r2SCAN+rVV10 predicts that Na3TlAs2 [Ibam] has a DOS-weighted average of E − E_VBM over occupied As 4p states of -1.06 eV.
r2SCAN gives BiMnS2Cl [Pnma] a DOS-weighted average of E − E_VBM over occupied S 3p states of -2.76 eV, a number of 3p electrons per chlorine atom in filled states of 5.6 and a DOS-weighted average of E − E_VBM over occupied Cl 3p states of -3.27 eV.
r2SCAN+rVV10 predicts that ordered TlBr0.75Cl0.25 [P2/c] has a DOS-weighted average of E − E_VBM over occupied Cl 3p states of -2.42 eV.
r2SCAN+rVV10 predicts that K3Ca2USe6 [C2/m] has a DOS-weighted average of E − E_VBM over occupied Se 4p states of -1.34 eV.
r2SCAN+rVV10 predicts that CsAcSnS4 [P21/m] has a DOS-weighted average of E − E_VBM over occupied Sn 5s states of -8.10 eV, a number of 5p electrons per tin atom in filled states of 2.0, a number of 3p electrons per sulfur atom in filled states of 4.7 and a DOS-weighted average of E − E_VBM over occupied S 3p states of -1.62 eV.
r2SCAN+rVV10 predicts that KTlGeTe2S [C2/m] has a DOS-weighted average of E − E_VBM over occupied Ge 4s states of -9.57 eV, a number of 4p electrons per germanium atom in filled states of 2.3, a number of 5s electrons per tellurium atom in filled states of 1.8, a DOS-weighted average of E − E_VBM over occupied Te 5s states of -10.35 eV, a number of 5p electrons per tellurium atom in filled states of 4.5 and a DOS-weighted average of E − E_VBM over occupied Te 5p states of -1.65 eV.
r2SCAN+rVV10 predicts that LaTeBr [Pnma] has a DOS-weighted average of E − E_VBM over occupied Te 5p states of -1.60 eV, a number of 4p electrons per bromine atom in filled states of 5.3 and a DOS-weighted average of E − E_VBM over occupied Br 4p states of -4.06 eV.
r2SCAN+rVV10 predicts that BaTeSe3 [P2_1/m] has a DOS-weighted average of E − E_VBM over occupied Se 4p states of -1.84 eV.